DFT results

## RbAu4TlP2 (I-4)
HSE06 results
calculated band gap: 1.37 eV

## Eu6PoO12 (R-3)
r2SCAN results
magnetization M: 1.89 Bohr magnetons per atom

## W4SiB (P4/mcc)
r2SCAN results
magnitude of the B quadrupole coupling constant: 1.06 MHz
B NQR frequency ν_NQR (highest line): 0.528 MHz

## Cu3Ag (I4/mmm)
PBEsol results
ρλ perpendicular to the c-axis: 7.347 10⁻¹⁶ Ω m²
(ρλ)_c: 7.089 10⁻¹⁶ Ω m²

## Y3RuPd2 (P4/mmm), (100) surface, ending in 3 Y over RuPd2
r2SCAN results
WF: 3.25 eV

## Ir2PtGe4 (C2/m)
r2SCAN results
bulk modulus B: 137 GPa

## CsEuS2 (P63/mmc)
r2SCAN+rVV10 results
magnitude of the S quadrupole coupling constant: 2.61 MHz
S NQR frequency ν_NQR (highest line): 1.30 MHz

## amorphous Ta69Ti21Zr10
r2SCAN results
remark: a learned potential made the glass
mass density: 12.757 g/cc
average coordination number: 12.64
average bond length: 2.997 Å
energy of formation: 0.167 eV per atom

## Ba7Hf(BO3)6 (R-3)
r2SCAN results
G-modulus: 30.6 GPa
Young's modulus of elasticity: 78.4 GPa
ν: 0.28
ρ: 5.14 g/cc
bulk modulus (K): 58.0 GPa
elastic anisotropy (universal index): 0.17

## Ba2PdZn6 (P-3m1)
r2SCAN results
average QTAIM charge of Ba: 1.19 e
average QTAIM charge of Pd: -0.95 e
average QTAIM charge of Zn: -0.24 e

## C22H24N2O6S (P1)
r2SCAN+rVV10 results
electron band mass: 32.00 mₑ

## YScN2(21-34) (R-3m), YScN2-terminated, with YScN2 beneath
r2SCAN results
mean of the two principal surface stresses (tension positive): 0.8 N/m

## MnGaTeO6 (C2/c), at a temperature of 300 K
r2SCAN+U results
frequency at 50% cumulative lattice thermal conductivity: 80 cm⁻¹
frequency at 90% cumulative lattice thermal conductivity: 227 cm⁻¹

## GaCr3VTe8 (R3m)
r2SCAN+rVV10 results
average vibrational frequency of the gallium atoms: 160 cm⁻¹
average vibrational frequency of the chromium atoms: 194 cm⁻¹
average vibrational frequency of the vanadium atoms: 168 cm⁻¹
average vibrational frequency of the tellurium atoms: 108 cm⁻¹

## amorphous hafnium silicon oxide (Si/(Hf+Si) = 0.09)
r2SCAN+rVV10 results
remark: a learned potential made the glass; this method failed its lab check; its conductivities tend to be low
κ_AF(600 K): 0.938 W/(m K)

## CaZn3Ti4O12 (Im-3)
r2SCAN+U results
ΔH_f: -2.83 eV per atom